DFT results

| Crystal | Space group | System | Functional | Result |
|---|---|---|---|---|
| Nb7Cu | I4/mmm | [001]–[100] shear strain: +1.8% | GGA-PBEsol | density of states within about 0.2 eV of the Fermi level 1.028 states/eV per atom; energy relative to the unstrained cell 0.837 meV/atom; shear stress 0.873 GPa |
| AgPt2Zn | I-4m2 | fixed RhPt2Zn cell | TM | density of states within about 0.2 eV of the Fermi level 0.539 states/eV per atom; mean Fermi velocity 4.829 10⁵ m/s |
| Sc3BiS2 | Immm | - | TASK | density of states within about 0.2 eV of the Fermi level 0.483 states/eV per atom |
| MgTiIrPt | I-4m2 | - | r2SCAN meta-GGA | density of states within about 0.2 eV of the Fermi level 0.275 states/eV per atom; mean Fermi velocity 6.641 10⁵ m/s; Drude plasma energy (mean over directions) 4.715 eV; Drude plasma energy (in the basal plane) 1.497 eV; Drude plasma energy (along c) 7.888 eV; resistivity times mean free path, ρλ (mean over directions) 15.47 10⁻¹⁶ Ω m² |